Simulation summary

Q: What does PBEsol give for a MgZn2Te3(1 0 0) slab [I-4m2] (6.5 Å film)?
A: The surface electron affinity χ is 3.71 eV.

Task: estimate the r²SCAN result for a BaSr2MgSi2O8(0001) slab [P-3m1] (outermost layer a half layer of BaO2, subsurface Si, from the bulk band edges).
Answer: surface electron affinity χ 0.15 eV

Task: estimate the PBEsol result for the (10-10) surface of cesium magnesium bromide (CsMgBr3) [P6_3/mmc] (6.5 Å film).
Answer: surface electron affinity χ 1.51 eV

Task: estimate the HLE16 result for the (100) surface of CaLa2ThN4 [I4/mmm] (5.1 Å film).
Answer: surface electron affinity χ 2.04 eV